Calculated properties

Task: estimate the DFT-r2SCAN result for Al4AuYGe2 (space group R-3m, #166).
Answer: Y 4d contribution to N(EF) in states per eV per Y atom 0.47, Au 5d contribution to N(EF) in states per eV per Au atom 0.022, Al 3p contribution to N(EF) in states per eV per Al atom 0.11, Ge 4s contribution to N(EF) in states per eV per Ge atom 0.013 and Ge 4p contribution to N(EF) in states per eV per Ge atom 0.12

Task: estimate the r2SCAN+rVV10 result for In3TeI7 (space group P3m1, #156).
Answer: In 5s electron count per atom (filled states) 1.1, occupied In 5s band centre relative to the VBM -5.40 eV, In 5p electron count per atom (filled states) 1.7, Te 5s electron count per atom (filled states) 1.7, occupied Te 5s band centre relative to the VBM -9.88 eV and Te 5p electron count per atom (filled states) 4.2

Task: estimate the DFT-r2SCAN result for Pb2O3 (lead sesquioxide) (space group P2_1/c, #14).
Answer: valence-band separation Ev1 − Ev2 0.09 eV

Q: What does r2SCAN+U give for CoBi2SbO8 (space group Cmmm, #65)?
A: The Bi 6s contribution to N(EF) in states per eV per Bi atom is 0.21, the Bi 6p contribution to N(EF) in states per eV per Bi atom is 0.006, the Co 3d contribution to N(EF) in states per eV per Co atom is 0.062, the Sb 5s contribution to N(EF) in states per eV per Sb atom is 0.020, the Sb 5p contribution to N(EF) in states per eV per Sb atom is 0.017 and the O 2p contribution to N(EF) in states per eV per O atom is 0.12.